Simulation summary

We ran r2SCAN meta-GGA on PbNb6Si (F4132) and found that its unit cell volume (64 atoms) is 1151 Å³. We ran r²SCAN+U on Ta2Ti2Cu3O12 (Pn-3) and found that its cell volume is 412.3 Å³, its number of atoms in the cell is 38 and its volume per atom is 10.85 Å³. When defect chalcopyrite mercury gallium selenide is calculated with r²SCAN+rVV10, the unit cell volume is 357.1 Å³ and the number of atoms in the cell is 14. When Ge4SPoTe2 (Fmm2) is calculated with DFT (PBEsol), the volume of the conventional unit cell (Z = 4) is 818.6 Å³ and the volume per atom is 25.58 Å³. When molybdenum triselenide (Cmcm) is calculated with r²SCAN+rVV10, the unit cell volume (Z = 4) is 387.4 Å³. We ran TM on Ga2YSb (P4/mmm) and found that its unit-cell volume (Z = 1) is 83.79 Å³ and its volume per atom is 20.95 Å³. We ran r2SCAN meta-GGA on YZrRh2 (Amm2) and found that its conventional cell volume (Z = 2) is 153.7 Å³. We ran MACE-MPA-0 (machine-learned potential) on TlNa2PO4 (I-42m) and found that its cell volume is 243.7 Å³ and its number of formula units Z is 2.